Calculations on rhombohedral YMg₃Zn₈ [R3m] with r²SCAN yield a ρ × λ (worst axis) of 21.3 ×10⁻¹⁶ Ω m².
Calculations on Zr3Ti3CoAs2 [P-62m] with r²SCAN yield a ρ × λ (worst axis) of 33.2 ×10⁻¹⁶ Ω m².
Calculations on Ba7Ga4Ge9 [Fmm2] with r²SCAN yield a ρ × λ (worst axis) of 136 ×10⁻¹⁶ Ω m².
Calculations on orthorhombic CuGa₅ [Cmmm] with r²SCAN yield a ρ × λ (worst axis) of 10.6 ×10⁻¹⁶ Ω m².
Calculations on Sr3Ag [Cmcm] with r²SCAN yield a ρ × λ (worst axis) of 28.0 ×10⁻¹⁶ Ω m² and a spin polarisation of the current of 17 %.
Calculations on hexagonal YMn₆Ga₂Sn₄ [P6/mmm] with r²SCAN yield a ρ × λ (worst axis) of 29.7 ×10⁻¹⁶ Ω m² and a spin polarisation of the current of 45 %.
With r²SCAN, we obtain for rhombohedral W₃Mo₃Al₂ [R32] a ρ × λ (worst axis) of 13.7 ×10⁻¹⁶ Ω m².
Calculations on hexagonal LaZn₂ [P6̄2m] with r²SCAN yield a ρ × λ (worst axis) of 28.0 ×10⁻¹⁶ Ω m².
Calculations on LaNiCuGaSn [P4/nmm] with r²SCAN yield a ρ × λ (worst axis) of 34.2 ×10⁻¹⁶ Ω m².
Calculations on orthorhombic V₃W [Immm] with r²SCAN yield a ρ × λ (worst axis) of 7.07 ×10⁻¹⁶ Ω m².
With r²SCAN, we obtain for YZn2Ga [Amm2] a ρ × λ (worst axis) of 29.0 ×10⁻¹⁶ Ω m².
Calculations on trigonal Ag₂NiO₃ [P3̄m1] with r²SCAN+U yield a ρ × λ (worst axis) of 14.6 ×10⁻¹⁶ Ω m² and a spin polarisation of the current of 100 %.
With r²SCAN+rVV10, we obtain for monoclinic AgSbTe [C2/m] a ρ × λ (worst axis) of 91.8 ×10⁻¹⁶ Ω m².
With r²SCAN, we obtain for Ni5Pt [P-62m] a ρ × λ (worst axis) of 7.34 ×10⁻¹⁶ Ω m² and a spin polarisation of the current of 43 %.
With r²SCAN, we obtain for orthorhombic ZrTi₃ [Pmm2] a ρ × λ (worst axis) of 14.1 ×10⁻¹⁶ Ω m².
Calculations on MnNi2Ir6 [P-1] with r²SCAN yield a ρ × λ (worst axis) of 20.7 ×10⁻¹⁶ Ω m².
Calculations on orthorhombic Cr₂Fe₃Al₃ [Immm] with r²SCAN yield a ρ × λ (worst axis) of 83.8 ×10⁻¹⁶ Ω m².
Calculations on Cr2Fe3Ge2 [R3m] with r²SCAN yield a ρ × λ (worst axis) of 62.8 ×10⁻¹⁶ Ω m² and a spin polarisation of the current of 81 %.
With r²SCAN, we obtain for tetragonal BaCuAuP [P4/nmm] a ρ × λ (worst axis) of 281 ×10⁻¹⁶ Ω m².
With r²SCAN, we obtain for TaPt9Ga2 [P4/mmm] a ρ × λ (worst axis) of 23.6 ×10⁻¹⁶ Ω m².
Calculations on TiFeGe [I4/mmm] with r²SCAN yield a ρ × λ (worst axis) of 15.5 ×10⁻¹⁶ Ω m² and a spin polarisation of the current of 25 %.
With r²SCAN, we obtain for tetragonal Au₅Zn₄In [P4/mmm] a ρ × λ (worst axis) of 11.6 ×10⁻¹⁶ Ω m².
With r²SCAN, we obtain for monoclinic YPd₃Zn₉ [C2/m] a ρ × λ (worst axis) of 18.0 ×10⁻¹⁶ Ω m².
With r²SCAN+rVV10, we obtain for monoclinic Cu₂Sb [C2/m] a ρ × λ (worst axis) of 15.8 ×10⁻¹⁶ Ω m².